DFT results

Mg2Ag2BiSb in #74 by DFT (PBEsol) => unit cell volume 537.3 Å³, number of atoms in the cell 24
CrAl5 in #167 by DFT (PBE) => unit-cell volume (hexagonal axes, Z = 6) 532.0 Å³, volume per atom 14.78 Å³
MnTaAsO2 in #63 by r2SCAN meta-GGA => cell volume V (20 atoms) 330.0 Å³
Ga2AlN2P in #156 by DFT (PBE) => volume of the conventional unit cell (Z = 2) 169.1 Å³
HfTaCN in #123 by DFT-LDA => unit cell volume 43.80 Å³, number of formula units Z 1, volume per atom 10.95 Å³
MgIn2H8 in #164 by rev-vdW-DF2 => cell volume V (Z = 1) 161.8 Å³
elemental silicon-II by PET-MAD-S 1.6 (machine-learned potential) => unit cell volume 60.94 Å³, number of atoms in the cell 4
BaSnS3 in #12 by HSEsol => conventional cell volume 502.6 Å³, number of atoms in the cell 20
V2Nb5 in #166 by r2SCAN meta-GGA => unit cell volume (hexagonal axes) 350.8 Å³, number of atoms in the cell 21
SrAgSCl in #129 by SevenNet-0 (machine-learned potential) => unit cell volume 188.3 Å³, number of formula units Z 2, volume per atom 23.54 Å³
Li2MnBr2Cl2 in #25 by DFT (PBEsol) => unit cell volume (14 atoms) 293.8 Å³, volume per atom 20.99 Å³
Sc8C2N3 in C2/m by r2SCAN meta-GGA => unit-cell volume (26 atoms) 392.1 Å³, volume per atom 15.08 Å³
KAgO in #139 by PET-OMAD-S (machine-learned potential) => unit cell volume (Z = 8) 518.4 Å³, volume per atom 21.60 Å³
NbS2I2 in #2 by r2SCAN+rVV10 => volume of the unit cell (Z = 2) 288.2 Å³, volume per atom 28.82 Å³
MoAsP in #29 by r2SCAN meta-GGA => unit cell volume (Z = 8) 382.1 Å³, volume per atom 15.92 Å³
LiPt6Cd in #123 by DFT (PBEsol) => volume of the unit cell (Z = 1) 119.2 Å³